Q: What does r²SCAN give for Cu5Ga2S7 (space group #5)?
A: The mean Bader charge on copper atoms is 0.62 e, the mean Bader charge on gallium atoms is 1.28 e and the mean Bader charge on sulfur atoms is -0.81 e.